With r2SCAN, we obtain for CaHfGeO5 (C2/c) a hole effective mass along c of 0.45 m_0, a hole effective mass along [010] of 15 m_0 and an effective mass of holes normal to the (100) plane of 18 m_0.
Calculations on Rb3K2TlBr6 (C2/m, #12) with r²SCAN+rVV10 yield a hole effective mass along c of 3.7 m_0, a hole effective mass along [010] of 4.0 m_0 and an effective mass of holes normal to the (100) plane of 42 m_0.
With r2SCAN, we obtain for Y(HSO4)3·H2O (P-1, #2) a valence-band hole effective mass at an angle of 2° to a of 7.7 m_0.
With r²SCAN+rVV10, we obtain for C17H22O5S (P1, #1) a hole effective mass at 2 degrees from the crystallographic c direction of 11 m_0, a hole eff. mass (17° from bc-plane normal) of 37 m_0 and an effective mass of holes in a direction inclined at 13° to [1−10] of 46 m_0.
Calculations on CaFeTi(PO4)3 (R3c, #161) with r²SCAN+U yield a basal-plane hole effective mass of 1.6 m_0 and a hole effective mass along c of 8.0 m_0.
Calculations on Sn2Se3S (P-1) with r²SCAN+rVV10 yield a hole effective mass at 24 degrees from the crystallographic c direction of 0.77 m_0, a hole eff. mass (15° from bc-plane normal) of 1.1 m_0 and an effective hole mass along a direction 14 degrees from the crystallographic b axis of 1.4 m_0.
Calculations on Cs3YU2Se6 (C2/m, #12) with r²SCAN+rVV10 yield a hole effective mass along [010] of 12 m_0 and a valence-band hole effective mass at an angle of 4° to a of 27 m_0.
Calculations on C4H10N12O2 (Cc, #9) with r²SCAN+rVV10 yield a valence-band hole effective mass at an angle of 3° to a of 6.4 m_0 and an effective mass of holes at 3° to the ab-plane normal of 47 m_0.
Calculations on BiIrS (Pca21, #29) with r2SCAN yield a hole effective mass along [010] of 0.48 m_0, an a-axis hole mass mh,a of 0.56 m_0 and a hole effective mass along c of 0.86 m_0.
Calculations on CaTmCuSe2S (Cmcm, #63) with r2SCAN yield an a-axis hole mass mh,a of 0.74 m_0, a hole effective mass along c of 1.1 m_0 and a hole effective mass along [010] of 1.3 m_0.
Calculations on La2MgCrO6 (C2/m, #12) with r²SCAN+U yield a hole effective mass along [010] of 2.2 m_0, a hole effective mass at 5 degrees from the crystallographic c direction of 4.2 m_0 and a hole eff. mass (5° from bc-plane normal) of 8.8 m_0.
Calculations on InSb2O4Br (P4/mmm) with r2SCAN yield a basal-plane hole effective mass of 0.80 m_0 and a hole effective mass along c of 0.90 m_0.
With r²SCAN+rVV10, we obtain for Rb2PbTeS (P21/m, #11) a hole effective mass along [010] of 0.33 m_0, an effective mass of holes in a direction inclined at 11° to [10−1] of 3.6 m_0 and an effective mass of holes in a direction inclined at 16° to [101] of 6.1 m_0.
Calculations on Na3YBr6 (P21/c, #14) with r²SCAN+rVV10 yield an effective mass of holes at 5° to the ab-plane normal of 1.1 m_0, a valence-band hole effective mass at an angle of 5° to a of 5.2 m_0 and a hole effective mass along [010] of 7.4 m_0.
With r²SCAN+rVV10, we obtain for GdIrI6 (C2, #5) an effective mass of holes in a direction inclined at 7° to [101] of 0.87 m_0, an effective mass of holes in a direction inclined at 7° to [10−1] of 1.9 m_0 and a hole effective mass along [010] of 10 m_0.
Calculations on CaMg30NiO32 (P4/mmm, #123) with r²SCAN+U yield a basal-plane hole effective mass of 6.1 m_0 and a hole effective mass along c of 46 m_0.